First-principles data

Calculations on NH4Cl (space group P-43m) with r2SCAN+rVV10 yield a unit cell volume of 54.84 Å³ and a number of atoms in the cell of 6.
With PBE, we obtain for the praseodymium iron phosphide PrFe4P12 (space group Im-3) a unit cell volume (34 atoms) of 478.7 Å³.
With r²SCAN, we obtain for MgHf4Zn (space group P4/mmm) a unit cell volume of 125.9 Å³, a number of formula units Z of 1 and a volume per atom of 20.99 Å³.
Calculations on SrYSe2F (space group P4/nmm) with HSE06 yield a unit cell volume (Z = 2) of 243.3 Å³ and a volume per atom of 24.33 Å³.
Calculations on the Mg-Ag-Cd compound MgAg2Cd (space group Fm-3m) with PET-OMAD-S (machine-learned potential) yield a unit cell volume of 285.1 Å³, a number of formula units Z of 4 and a volume per atom of 17.82 Å³.
Calculations on Ti2CuSi2 (space group P4/mbm) with r²SCAN yield a unit cell volume (Z = 2) of 141.7 Å³.
Calculations on sodium chlorate (space group P2_13) with PBE yield a unit cell volume (20 atoms) of 302.2 Å³ and a volume per atom of 15.11 Å³.
Calculations on CaTlSbBr2F4 (space group C2) with r²SCAN yield a unit cell volume of 442.7 Å³ and a number of atoms in the cell of 18.
Calculations on Na3La2(BO3)3 (space group Amm2) with r²SCAN yield a unit cell volume (Z = 2) of 424.7 Å³.
With PET-OMat-S (machine-learned potential), we obtain for the Zr-Mo compound Zr5Mo2 (space group I4/mmm) a unit cell volume of 291.6 Å³ and a number of formula units Z of 2.
With r²SCAN, we obtain for the Ni-Sn compound NiSn3 (space group Cmce) a unit cell volume (32 atoms) of 681.3 Å³.
Calculations on the barium zirconium molybdenum oxide Ba12Zr9Mo2O36 (space group R-3m) with r²SCAN yield a unit cell volume (hexagonal axes) of 2604 Å³, a number of formula units Z of 3 and a volume per atom of 14.71 Å³.
With HSEsol, we obtain for β-KBiSe2 a unit cell volume (hexagonal axes) of 353.5 Å³ and a number of formula units Z of 3.
Calculations on Ag3Ga (space group P-6m2) with PET-OMAD-S (machine-learned potential) yield a unit cell volume (4 atoms) of 66.06 Å³ and a volume per atom of 16.51 Å³.
Calculations on WMoSiGe3 (space group Cm) with HSEsol yield a unit cell volume of 170.5 Å³ and a number of formula units Z of 2.
With r²SCAN, we obtain for AuSbTe2 (space group Amm2) a unit cell volume of 216.5 Å³ and a number of atoms in the cell of 8.